crystal & space group & functional & result \\
\hline
Y$_{3}$ZnSi$_{2}$ & Pnma & r²SCAN & cell volume V (Z = 4) 545.3 Å³; volume per atom 22.72 Å³ \\
AgAu4PdSn2 & Pm & SevenNet-l3i5 (machine-learned potential) & volume of the unit cell 157.0 Å³; number of atoms in the cell 8 \\
Ca3Y2GeS4 & C2/m & r²SCAN & cell volume V 933.6 Å³; number of atoms in the cell 40 \\
Ni & - & WC & unit-cell volume (4 atoms) 41.88 Å³ \\
Ta$_{5}$W$_{2}$ & C2/m & GGA-PBEsol & cell volume V 238.3 Å³; number of atoms in the cell 14; volume per atom 17.02 Å³ \\
Cu$_{2}$CdGeSe$_{3}$S & Cm & r²SCAN & volume of the conventional unit cell (16 atoms) 355.0 Å³ \\
CdHgSe$_{2}$ & P$\bar{4}$m2 & PET-OMat-S (machine-learned potential) & unit cell volume 121.5 Å³; number of formula units Z 1 \\
EuCu2Te2 & P-3m1 & r²SCAN+rVV10 & unit cell volume 121.3 Å³; number of atoms in the cell 5 \\
Pd$_{16}$SnSi$_{15}$ & Cm & r²SCAN & unit cell volume 964.5 Å³; number of formula units Z 2 \\
GeSi$_{6}$C & R3m & LDA & unit cell volume (hexagonal axes, Z = 3) 427.4 Å³; volume per atom 17.81 Å³ \\
Al4Te & P42/nmc & GGA-PBEsol & volume of the unit cell (Z = 2) 207.2 Å³ \\
NbIr$_{5}$Ga$_{4}$ & P4/mmm & GGA-PBEsol & unit-cell volume 141.0 Å³; number of formula units Z 1 \\